vdW-DF gives Y₈IrZn₂ (1 0 0) in #12 (8.4 Å thick film) (remark: doubtful: it includes the strain energy of another functional's geometry) a surface energy of 1.28 J/m².

DFT (r2SCAN) predicts that the (0001) surface of Ru3Pt2 in R3m has a surface energy of 1.24 J/m².

DFT (r2SCAN) predicts that the (1 0 1) face of TiAs₂ (titanium diarsenide) in #140 has a surface energy of 0.85 J/m².

r2SCAN+rVV10 predicts that Li₃MgBeAl₇Sb₄Te₈ (1 2 0) in #1 has a surface energy of 0.49 J/m².

r2SCAN+U predicts that Zn₂MnO₃ (0 1 0) in #8 has a surface energy of 1.11 J/m².

PET-MAD-S 1.6 (machine-learned potential) predicts that the (11-20) surface of Sn3P4 in R-3m (8.2 Å film) has a surface energy of 0.49 J/m².

r2SCAN+rVV10 predicts that Sc₃AuO (0 0 1) in #140 has a surface energy of 1.82 J/m².

r2SCAN+rVV10 predicts that Te₃Se (1 1 0) in #12 has a surface energy of 0.20 J/m².

DFT (r2SCAN) gives Zr₅CN₄ (101̄10) in #166 (top layer Zr₅CN₄, then Zr₅CN₄) a surface energy of 1.61 J/m².

DFT (r2SCAN) predicts that the (10-12) surface of SnGeSiO6 in P312 has a surface energy of 1.58 J/m².

DFT (r2SCAN) predicts that the (212) surface of Ba4OF6 in P-42m has a surface energy of 0.37 J/m².

DFT (r2SCAN) gives Li₃CuV₄O₁₂ (1 1 0) in #5 a surface energy of 0.35 J/m².

r2SCAN+rVV10 gives the (110) surface of La2InBi5 in Cmmm (ending in half a plane of Bi over La) a surface energy of 0.67 J/m².

DFT (PBEsol) predicts that Nb₄V₃Mn₁₁ (011̄1) in #164 has a surface energy of 3.23 J/m².

DFT (r2SCAN) gives the (110) surface of Ba2LaFe3O9 in P4/mmm a surface energy of 0.99 J/m².

DFT (r2SCAN) predicts that MgAu₂O₄ (1 0 0) in #14 (remark: may be polar) has a surface energy of 1.37 J/m².